Simulation summary

Compound & Space group & System & Method & Remark & Result \\
\hline
LaO2 & Fm-3m & - & AM05 & doubtful: it includes the strain energy of another functional's geometry & ΔE (vs. Immm phase) 235.1 meV atom⁻¹ \\
TiO2 & P42/mnm & Ag migration by the interstitial mechanism, rutile, charge +1 & HSE & - & migration energy (Em) parallel to [0 0 1] 0.58 eV \\